Calculated properties

U4B3C5 (space group Pmm2), +1.2% uniaxial strain along [100] by r²SCAN -> D(E) averaged from about 0.4 eV below to about 0.4 eV above E_F 1.144 states/eV per atom, total energy per atom referenced to zero strain 1.303 meV per atom, uniaxial stress σ (positive in tension) 2.721 GPa
Ni2CoPt6Mg3 (space group C2/m) by r²SCAN -> D(E) averaged from about 0.4 eV below to about 0.4 eV above E_F 0.562 states/eV per atom, spin polarization near the Fermi level -40.14 %, frequency of the highest optical mode at Γ in the computed cell 361.1 cm-1, maximum spin magnetic moment on a single atom 2.220 Bohr magnetons, ΔH_mix relative to MgPt2Ni (Cmmm) and MgPt2Co (Cmmm) 0.165 meV per atom
Mn2ZrLiSe6 (space group P-3m1) by MVS -> D(E) averaged from about 0.4 eV below to about 0.4 eV above E_F 0.315 states/eV per atom, spin polarization near the Fermi level 93.93 %, maximum spin magnetic moment on a single atom 3.915 Bohr magnetons
Hf2Zn3Al3 (space group Pmmm) by mTASK -> D(E) averaged from about 0.4 eV below to about 0.4 eV above E_F 0.242 states/eV per atom
In5CoLa (space group P4/mmm), yttrium dopant on a lanthanum site, site fraction 1/4 by PBEsol -> D(E) averaged from about 0.4 eV below to about 0.4 eV above E_F 0.462 states/eV per atom
BiAg2AsSe4 (space group Imma), at p = 3 GPa by PBEsol -> D(E) averaged from about 0.4 eV below to about 0.4 eV above E_F 0.177 states/eV per atom
RuMoVTa (space group P4mm), rhenium dopant on a molybdenum site, site fraction 1/8 by PBEsol -> D(E) averaged from about 0.4 eV below to about 0.4 eV above E_F 0.623 states/eV per atom
CoCeGe3 (space group I4mm), zirconium dopant on a cerium site, site fraction 1/5 by HSE12s (remark: doubtful: the cells may be in different spin or electronic states, so their differences needn't come from the stated change) -> D(E) averaged from about 0.4 eV below to about 0.4 eV above E_F 0.500 states/eV per atom
AlMo4W (space group P-1) by TM -> D(E) averaged from about 0.4 eV below to about 0.4 eV above E_F 0.576 states/eV per atom
rock-salt tantalum(IV) carbide by r2SCAN+rVV10 -> D(E) averaged from about 0.4 eV below to about 0.4 eV above E_F 0.301 states/eV per atom
In3Pd2 (space group P-3m1), titanium dopant on an indium site (11-fold site), dopant: Ti, 5.56% by PBEsol -> D(E) averaged from about 0.4 eV below to about 0.4 eV above E_F 0.348 states/eV per atom
PbGe14Si (space group P3m1), at p = 2 GPa by HSE06 -> D(E) averaged from about 0.4 eV below to about 0.4 eV above E_F 0.079 states/eV per atom
Zn5Zr (space group P2/m) by r2SCAN+D3(BJ)-ATM -> D(E) averaged from about 0.4 eV below to about 0.4 eV above E_F 0.359 states/eV per atom
AlPd4Ca2Ge3 (space group P-4m2) by PBEsol -> D(E) averaged from about 0.4 eV below to about 0.4 eV above E_F 0.523 states/eV per atom
MoO2 (molybdenum(IV) oxide) (space group Pbcn) by BLYP -> D(E) averaged from about 0.4 eV below to about 0.4 eV above E_F 0.397 states/eV per atom
Ag2Y3La (space group P4/mmm) by r²SCAN -> D(E) averaged from about 0.4 eV below to about 0.4 eV above E_F 1.047 states/eV per atom
Bi2Lu2Cs2S (space group I4/mmm), neutral vacant bismuth site, supercell of 35 atoms by PBEsol -> D(E) averaged from about 0.4 eV below to about 0.4 eV above E_F 0.195 states/eV per atom
NbTe2 (space group P-6m2) by HSE06+D3(BJ) -> D(E) averaged from about 0.4 eV below to about 0.4 eV above E_F 0.594 states/eV per atom
NiFe2Hf3 (space group P4/mmm) by r2SCAN+rVV10 -> D(E) averaged from about 0.4 eV below to about 0.4 eV above E_F 0.679 states/eV per atom
BiSc2Te (space group R3m) by r2SCAN+SOC -> D(E) averaged from about 0.4 eV below to about 0.4 eV above E_F 0.597 states/eV per atom
VTi2Si2 (space group P4/mbm) by PBEsol -> D(E) averaged from about 0.4 eV below to about 0.4 eV above E_F 0.620 states/eV per atom
ZnIr4Nb5 (space group P4/mmm), vanadium dopant on a niobium site (site 2 of 3), site fraction 1/20 by PBEsol -> D(E) averaged from about 0.4 eV below to about 0.4 eV above E_F 0.815 states/eV per atom
L12 PtFe3 (space group Pm-3m), arsenic dopant on an iron site, site fraction 1/24 by PBEsol -> D(E) averaged from about 0.4 eV below to about 0.4 eV above E_F 1.165 states/eV per atom, spin polarization near the Fermi level -26.41 %, net spin magnetisation per cell 60.71 Bohr magnetons, maximum spin magnetic moment on a single atom 2.589 Bohr magnetons
YLu (space group P-6m2), 3 + 3 superlattice by r2SCAN-L -> D(E) averaged from about 0.4 eV below to about 0.4 eV above E_F 1.624 states/eV per atom
Re3HfS4Te4 (space group R3m), neutral hafnium self-interstitial, supercell of 24 atoms by PBEsol -> D(E) averaged from about 0.4 eV below to about 0.4 eV above E_F 0.388 states/eV per atom
Sn6Cu3Au2Co (space group P3m1), neutral vacant copper site (next to 1 Au, 1 Cu and 6 Sn), supercell of 36 atoms by BEEF-vdW -> D(E) averaged from about 0.4 eV below to about 0.4 eV above E_F 0.460 states/eV per atom
InNiZrSe3 (space group Cmcm), neutral nickel-on-zirconium antisite, supercell of 36 atoms by optB88-vdW -> D(E) averaged from about 0.4 eV below to about 0.4 eV above E_F 0.659 states/eV per atom
Sc2AsS (space group R-3m), molybdenum dopant on a scandium site, site fraction 1/14 by OFR2 -> D(E) averaged from about 0.4 eV below to about 0.4 eV above E_F 0.380 states/eV per atom
Al6MoTi (space group P4/mmm), mercury dopant on an aluminum site (next to 8 Al and 4 Ti), site fraction 1/24 by PBEsol -> D(E) averaged from about 0.4 eV below to about 0.4 eV above E_F 0.402 states/eV per atom
RhTa (space group Pnma) by r²SCAN -> D(E) averaged from about 0.4 eV below to about 0.4 eV above E_F 0.730 states/eV per atom, ΔE relative to Pmma 43.47 meV per atom
In2Ga4AsP3Bi2 (space group C2) by r²SCAN -> D(E) averaged from about 0.4 eV below to about 0.4 eV above E_F 0.075 states/eV per atom, frequency of the highest optical mode at Γ in the computed cell 326.0 cm-1
PtInGa (space group F-43m) by PBEsol (remark: doubtful) -> D(E) averaged from about 0.4 eV below to about 0.4 eV above E_F 0.351 states/eV per atom